{"formula": "La2Tc2Cl", "sg": "P63/mmc", "xc": "r2SCAN+rVV10", "energy above hull [meV/atom]": 0.0, "cohesive energy [eV/atom]": 5.47, "states at Fermi level [per eV per atom]": 0.43, "unenhanced Sommerfeld coefficient [mJ/(mol K²)]": 5.05, "density [g/cm³]": 6.70}
{"formula": "CaPtGa3", "sg": "Cmcm, #63", "xc": "r2SCAN", "energy above hull [meV/atom]": 0.0, "cohesive energy [eV/atom]": 4.01, "states at Fermi level [per eV per atom]": 0.24, "unenhanced Sommerfeld coefficient [mJ/(mol K²)]": 2.85, "density [g/cm³]": 7.75, "formation energy with spin-orbit coupling [eV/atom]": -0.738}